r2SCAN predicts that Ta6InSn (space group Pm-3) has a volume per atom of 18.6 Å³ per atom. r2SCAN gives CdRuTeO<sub>6</sub> (space group P-31c) an energy above hull (E<sub>hull</sub>) of 14 meV/atom, a cohesive energy of 4.14 eV atom⁻¹, a ρ of 6.45 g/cc and a formation energy per atom including spin-orbit coupling of -1.168 eV atom⁻¹. r2SCAN predicts that LaAcCrN<sub>4</sub> (space group P2<sub>1</sub>/m) has an energy separation between the two highest valence bands of 0.00 eV. r²SCAN+rVV10 gives LaYSb (space group P4/nmm) a spectral reflectance R(λ) at 450 nm of 35 %, a spectral reflectance R(λ) at 550 nm of 36 %, a spectral reflectance R(λ) at 633 nm of 39 % and a spectral reflectance R(λ) at 650 nm of 39 %. r2SCAN predicts that Pt5Zn4In (space group P4/mmm) has a calculated E<sub>g</sub>^SOC of 0.00 eV. r2SCAN gives IrPdPt<sub>2</sub> (space group P4/mmm) a real dielectric function ε<sub>1</sub>(633 nm) of -26 and an imaginary part of the dielectric constant at a wavelength of 633 nm of 26. r²SCAN with HSE06 band edges predicts that carbon on the sulfur site (CS) in Al<sub>2</sub>CS (space group I-42d) (under the most favorable growth conditions for the defect) (remark: further charges may be stable) has a formation energy (E<sub>F</sub> = E<sub>g</sub>/2) of 3.23 eV. r2SCAN gives Y<sub>3</sub>HfN<sub>4</sub>(110) surface (space group Cmmm) (terminated by a half-occupied layer of Y, with 2 N beneath) an out-of-plane displacement of outer yttrium atoms (positive away from the slab centre) of -0.17 angstrom. r2SCAN predicts that WCrCo<sub>2</sub> (space group P4/mmm) has a net magnetic moment μ of 0.00 Bohr magnetons per atom. HSE06 gives Pt3SnO8 (space group P2/m) a calculated E<sub>g</sub>^dir of 1.62 eV and a ρ of 10.50 g/cc. r²SCAN+rVV10 gives PbSmCuSe<sub>3</sub> (space group Cmcm) an electron effective mass along the a axis of 0.41 m_e, a b-axis electron effective mass of 0.45 m_e and an electron effective mass m<sub>e</sub>* along the c direction of 1.7 m_e. r²SCAN+rVV10 with HSE06 band edges gives the MnF<sub>2</sub>(100)/monoclinic BiVO<sub>4</sub>(11-1) heterojunction, coincidence cell 2 a barrier height for holes going from MnF<sub>2</sub> to BiVO<sub>4</sub> of 0.757 eV and a barrier height for electrons going from BiVO<sub>4</sub> to MnF<sub>2</sub> of 2.44 eV. r²SCAN+rVV10 gives AuS<sub>2</sub>Br (space group C222<sub>1</sub>) an energy above hull (E<sub>hull</sub>) of 23 meV/atom, a cohesive energy of 2.94 eV atom⁻¹, a ρ of 5.47 g/cc and a formation energy per atom including spin-orbit coupling of -0.074 eV atom⁻¹. SCAN+rVV10 predicts that TlKF<sub>2</sub> (space group R-3m) has a CBM effective mass of 0.62 m_e. r²SCAN with HSE06 band edges predicts that a magnesium-on-dysprosium substitution (MgDy) in double perovskite Ba<sub>2</sub>DySbO<sub>6</sub> (under the most favorable growth conditions for the defect) has a formation energy (E<sub>F</sub> = E<sub>g</sub>/2) of -1.06 eV. r2SCAN predicts that kesterite Cu<sub>2</sub>MgSnSe<sub>4</sub> has a one-dimensional rms displacement of Cu atoms at 298 K of 0.139 angstrom, a one-dimensional rms displacement of Mg atoms at 298 K of 0.121 angstrom, a one-dimensional rms displacement of Sn atoms at 298 K of 0.102 angstrom and a one-dimensional rms displacement of Se atoms at 298 K of 0.107 angstrom.